When SnZr₂S₂Se₄ in No. 156 is calculated with rVV10, the unit-cell volume is 227.9 Å³ and the number of formula units Z is 1.
When Cu₂LiNaS₂ in No. 26 is calculated with r2SCAN, the unit cell volume (12 atoms) is 232.9 Å³.
When NbScSr₂O₆ in No. 127 is calculated with r2SCAN, the cell volume V (Z = 2) is 265.0 Å³ and the volume per atom is 13.25 Å³.
When MoCoBa₂O₆ in No. 123 is calculated with PBEsol, the cell volume V is 129.3 Å³ and the number of formula units Z is 1.
When AlPdZr in No. 194 is calculated with SCAN+rVV10, the unit-cell volume is 104.4 Å³ and the number of atoms in the cell is 6.
When Cd₃Mg₂Se₅ in No. 166 is calculated with PET-MAD-S 1.6 (machine-learned potential), the unit cell volume (hexagonal axes) is 659.7 Å³ and the number of formula units Z is 3.
When Rh₂Cs₂Se₃S in No. 8 is calculated with MACE-MPA-0 (machine-learned potential), the cell volume is 405.9 Å³ and the number of formula units Z is 2.
We ran r2SCAN on BaCa in Fd-3m and found that its unit cell volume is 832.5 Å³, its number of formula units Z is 8 and its volume per atom is 52.03 Å³.
We ran PET-MAD-S 1.6 (machine-learned potential) on W3TaB4 in Amm2 and found that its cell volume V (Z = 2) is 168.7 Å³.
When Pd₃Ti in No. 139 is calculated with EAM (force field), the unit cell volume (Z = 2) is 125.8 Å³.
When CdLi₂GeSe₂Te₂ in No. 42 is calculated with PBEsol (remark: doubtful: two programs disagree under PBEsol), the conventional cell volume (Z = 4) is 861.5 Å³.
We ran PET-OMAD-S (machine-learned potential) on NiCo₃Ta₂Si₆ in No. 160 and found that its unit cell volume (hexagonal axes) is 492.7 Å³ and its number of formula units Z is 3.
We ran LDA on Pd₄GeSi₃ in No. 6 and found that its cell volume V is 117.0 Å³ and its number of formula units Z is 1.
We ran r2SCAN on Fe₃MnAs₈ in No. 10 and found that its unit cell volume (12 atoms) is 191.2 Å³.
When L12 Co₃Ti in No. 221 is calculated with r2SCAN (remark: doubtful), the cell volume V (Z = 1) is 46.17 Å³.
We ran PET-OMat-S+D3(BJ) (machine-learned potential) on MnC₂O₆ in No. 14 and found that its unit-cell volume (Z = 2) is 260.4 Å³.